Calculated properties

[r²SCAN] MgSn₃ (I4/mmm, no. 139): plasma frequency = 8.72 eV, rms Fermi velocity = 13.1 ×10⁵ m/s, resistivity times mean free path = 8.76 ×10⁻¹⁶ Ω m², lowest plasma frequency = 8.34 eV, highest plasma frequency = 9.43 eV, resistivity times mean free path along best axis = 7.24 ×10⁻¹⁶ Ω m²
[r²SCAN] LaIr₆Ge₆ (P6/mmm, no. 191): plasma frequency = 4.46 eV, rms Fermi velocity = 7.10 ×10⁵ m/s, resistivity times mean free path = 20.1 ×10⁻¹⁶ Ω m², lowest plasma frequency = 2.07 eV, highest plasma frequency = 7.14 eV, resistivity times mean free path along best axis = 8.56 ×10⁻¹⁶ Ω m²
[r²SCAN] V₂IrAl (F4̄3m, no. 216): plasma frequency = 3.15 eV, rms Fermi velocity = 3.03 ×10⁵ m/s, resistivity times mean free path = 16.8 ×10⁻¹⁶ Ω m², spin polarisation of current = -97 %
[r²SCAN] C15 UIr₂: plasma frequency = 3.47 eV, rms Fermi velocity = 2.47 ×10⁵ m/s, resistivity times mean free path = 11.0 ×10⁻¹⁶ Ω m², spin polarisation of current = -10 %
[r²SCAN] BaPd2As2 (P4/mmm): plasma frequency = 4.19 eV, rms Fermi velocity = 7.73 ×10⁵ m/s, resistivity times mean free path = 22.8 ×10⁻¹⁶ Ω m², lowest plasma frequency = 3.04 eV, highest plasma frequency = 4.66 eV, resistivity times mean free path along best axis = 18.8 ×10⁻¹⁶ Ω m²
[r²SCAN] La₃Mg₃Pt₂Cu (P6̄2m, no. 189): plasma frequency = 3.45 eV, rms Fermi velocity = 4.03 ×10⁵ m/s, resistivity times mean free path = 17.8 ×10⁻¹⁶ Ω m², lowest plasma frequency = 2.91 eV, highest plasma frequency = 4.34 eV, resistivity times mean free path along best axis = 11.6 ×10⁻¹⁶ Ω m²
[r²SCAN] ScTiAs (I4/mmm, no. 139): plasma frequency = 2.00 eV, rms Fermi velocity = 2.32 ×10⁵ m/s, resistivity times mean free path = 30.3 ×10⁻¹⁶ Ω m², lowest plasma frequency = 1.90 eV, highest plasma frequency = 2.05 eV, resistivity times mean free path along best axis = 29.7 ×10⁻¹⁶ Ω m²
[r²SCAN] MgTi₃N (Cmcm, no. 63): plasma frequency = 2.70 eV, rms Fermi velocity = 2.77 ×10⁵ m/s, resistivity times mean free path = 19.5 ×10⁻¹⁶ Ω m², lowest plasma frequency = 2.15 eV, highest plasma frequency = 3.52 eV, resistivity times mean free path along best axis = 11.8 ×10⁻¹⁶ Ω m²
[r²SCAN] Ni2PdPt3 (P4/mmm): plasma frequency = 6.66 eV, rms Fermi velocity = 5.24 ×10⁵ m/s, resistivity times mean free path = 6.87 ×10⁻¹⁶ Ω m², lowest plasma frequency = 5.73 eV, highest plasma frequency = 7.08 eV, resistivity times mean free path along best axis = 6.08 ×10⁻¹⁶ Ω m²
[r²SCAN] Zr₅Ru₄Pt (P4/mmm, no. 123): plasma frequency = 4.39 eV, rms Fermi velocity = 4.52 ×10⁵ m/s, resistivity times mean free path = 12.8 ×10⁻¹⁶ Ω m², lowest plasma frequency = 4.28 eV, highest plasma frequency = 4.58 eV, resistivity times mean free path along best axis = 10.8 ×10⁻¹⁶ Ω m²
[r2SCAN+rVV10] SnAsN (P21/c): plasma frequency = 5.80 eV, rms Fermi velocity = 14.3 ×10⁵ m/s, resistivity times mean free path = 21.5 ×10⁻¹⁶ Ω m², highest plasma frequency = 7.22 eV, resistivity times mean free path along best axis = 13.9 ×10⁻¹⁶ Ω m²
[r²SCAN] Sc3ZrFe (Pnma): plasma frequency = 1.51 eV, rms Fermi velocity = 1.60 ×10⁵ m/s, resistivity times mean free path = 37.8 ×10⁻¹⁶ Ω m², lowest plasma frequency = 1.10 eV, highest plasma frequency = 2.01 eV, resistivity times mean free path along best axis = 21.9 ×10⁻¹⁶ Ω m²
[r2SCAN+U+rVV10] Cu₂MoBr₆ (C2/m, no. 12): plasma frequency = 0.74 eV, rms Fermi velocity = 0.95 ×10⁵ m/s, resistivity times mean free path = 90.5 ×10⁻¹⁶ Ω m², lowest plasma frequency = 0.62 eV, highest plasma frequency = 0.91 eV, resistivity times mean free path along best axis = 64.4 ×10⁻¹⁶ Ω m²
[r²SCAN] ordered ScPt₂Ge₀.₅Si₀.₅ (Amm2, no. 38): plasma frequency = 3.68 eV, rms Fermi velocity = 5.57 ×10⁵ m/s, resistivity times mean free path = 21.9 ×10⁻¹⁶ Ω m², lowest plasma frequency = 2.68 eV, highest plasma frequency = 4.96 eV, resistivity times mean free path along best axis = 12.9 ×10⁻¹⁶ Ω m²
[r²SCAN] Ti₄C₂AsTe (P6̄m2, no. 187): plasma frequency = 3.24 eV, rms Fermi velocity = 3.65 ×10⁵ m/s, resistivity times mean free path = 17.8 ×10⁻¹⁶ Ω m², lowest plasma frequency = 2.43 eV, highest plasma frequency = 3.58 eV, resistivity times mean free path along best axis = 14.5 ×10⁻¹⁶ Ω m²
[r²SCAN] LaY₂Zr (R3m, no. 160): plasma frequency = 2.66 eV, rms Fermi velocity = 2.85 ×10⁵ m/s, resistivity times mean free path = 21.5 ×10⁻¹⁶ Ω m², lowest plasma frequency = 1.54 eV, highest plasma frequency = 3.07 eV, resistivity times mean free path along best axis = 16.6 ×10⁻¹⁶ Ω m²
[r²SCAN] Ba₆Pt₂Ag (R3, no. 146): plasma frequency = 1.81 eV, rms Fermi velocity = 2.60 ×10⁵ m/s, resistivity times mean free path = 42.3 ×10⁻¹⁶ Ω m², lowest plasma frequency = 1.66 eV, highest plasma frequency = 2.07 eV, resistivity times mean free path along best axis = 33.0 ×10⁻¹⁶ Ω m²
[r²SCAN] La₂RuGe₃ (Fmmm, no. 69): plasma frequency = 2.35 eV, rms Fermi velocity = 2.73 ×10⁵ m/s, resistivity times mean free path = 26.5 ×10⁻¹⁶ Ω m², lowest plasma frequency = 1.98 eV, highest plasma frequency = 2.85 eV, resistivity times mean free path along best axis = 19.2 ×10⁻¹⁶ Ω m²
[r²SCAN] RhPt₃Al₂ (Pmc2₁, no. 26): plasma frequency = 3.36 eV, rms Fermi velocity = 3.86 ×10⁵ m/s, resistivity times mean free path = 18.6 ×10⁻¹⁶ Ω m², lowest plasma frequency = 2.94 eV, highest plasma frequency = 4.04 eV, resistivity times mean free path along best axis = 14.2 ×10⁻¹⁶ Ω m²
[r²SCAN] Fe₂CoPdN (P4/mmm, no. 123): plasma frequency = 3.39 eV, rms Fermi velocity = 3.06 ×10⁵ m/s, resistivity times mean free path = 14.5 ×10⁻¹⁶ Ω m², lowest plasma frequency = 3.26 eV, highest plasma frequency = 3.45 eV, resistivity times mean free path along best axis = 13.8 ×10⁻¹⁶ Ω m²
[r²SCAN] CuHf4S8 (F-43m): plasma frequency = 2.61 eV, rms Fermi velocity = 4.75 ×10⁵ m/s, resistivity times mean free path = 34.8 ×10⁻¹⁶ Ω m²
[r²SCAN] Nb₃Au₂ (I4/mmm, no. 139): plasma frequency = 4.22 eV, rms Fermi velocity = 4.27 ×10⁵ m/s, resistivity times mean free path = 12.4 ×10⁻¹⁶ Ω m², lowest plasma frequency = 3.53 eV, highest plasma frequency = 4.53 eV, resistivity times mean free path along best axis = 10.9 ×10⁻¹⁶ Ω m²
[r²SCAN] BaMg5In7 (Imm2): plasma frequency = 4.89 eV, rms Fermi velocity = 8.25 ×10⁵ m/s, resistivity times mean free path = 17.8 ×10⁻¹⁶ Ω m², lowest plasma frequency = 4.65 eV, highest plasma frequency = 5.29 eV, resistivity times mean free path along best axis = 15.1 ×10⁻¹⁶ Ω m²
[r²SCAN] ScZrAu₂Ga₂ (P6̄m2, no. 187): plasma frequency = 3.06 eV, rms Fermi velocity = 3.22 ×10⁵ m/s, resistivity times mean free path = 18.6 ×10⁻¹⁶ Ω m², lowest plasma frequency = 2.81 eV, highest plasma frequency = 3.52 eV, resistivity times mean free path along best axis = 13.5 ×10⁻¹⁶ Ω m²
[r²SCAN] Ti₁₀NiSnSb₄ (I422, no. 97): plasma frequency = 1.92 eV, rms Fermi velocity = 1.82 ×10⁵ m/s, resistivity times mean free path = 27.0 ×10⁻¹⁶ Ω m², lowest plasma frequency = 1.36 eV, highest plasma frequency = 2.70 eV, resistivity times mean free path along best axis = 15.0 ×10⁻¹⁶ Ω m²
[r²SCAN] Ta6RhPt (Pm-3): plasma frequency = 2.81 eV, rms Fermi velocity = 2.58 ×10⁵ m/s, resistivity times mean free path = 18.8 ×10⁻¹⁶ Ω m²
[r²SCAN] Ti₂TaW₆ (C2/m, no. 12): plasma frequency = 4.60 eV, rms Fermi velocity = 3.93 ×10⁵ m/s, resistivity times mean free path = 10.0 ×10⁻¹⁶ Ω m², lowest plasma frequency = 4.27 eV, highest plasma frequency = 5.02 eV, resistivity times mean free path along best axis = 8.45 ×10⁻¹⁶ Ω m²
[r²SCAN] Cu3V4Se8 (Cm): plasma frequency = 0.69 eV, rms Fermi velocity = 1.50 ×10⁵ m/s, resistivity times mean free path = 179 ×10⁻¹⁶ Ω m², lowest plasma frequency = 0.55 eV, highest plasma frequency = 0.83 eV, resistivity times mean free path along best axis = 130 ×10⁻¹⁶ Ω m²
[r²SCAN] La₃Co₄Al₂ (C2/m, no. 12): plasma frequency = 2.69 eV, rms Fermi velocity = 3.04 ×10⁵ m/s, resistivity times mean free path = 22.8 ×10⁻¹⁶ Ω m², lowest plasma frequency = 2.04 eV, highest plasma frequency = 3.33 eV, resistivity times mean free path along best axis = 15.1 ×10⁻¹⁶ Ω m²
[r²SCAN] alpha-VIr: plasma frequency = 3.30 eV, rms Fermi velocity = 3.79 ×10⁵ m/s, resistivity times mean free path = 18.6 ×10⁻¹⁶ Ω m², lowest plasma frequency = 2.73 eV, highest plasma frequency = 3.96 eV, resistivity times mean free path along best axis = 12.9 ×10⁻¹⁶ Ω m²
[r²SCAN] YMg₂Au₄Zn (R3̄m, no. 166): plasma frequency = 5.83 eV, rms Fermi velocity = 7.92 ×10⁵ m/s, resistivity times mean free path = 12.1 ×10⁻¹⁶ Ω m², lowest plasma frequency = 5.45 eV, highest plasma frequency = 6.01 eV, resistivity times mean free path along best axis = 11.6 ×10⁻¹⁶ Ω m²
[r²SCAN] Ta3Sb (P4/mmm): plasma frequency = 4.26 eV, rms Fermi velocity = 5.03 ×10⁵ m/s, resistivity times mean free path = 15.0 ×10⁻¹⁶ Ω m², lowest plasma frequency = 4.19 eV, highest plasma frequency = 4.38 eV, resistivity times mean free path along best axis = 14.0 ×10⁻¹⁶ Ω m²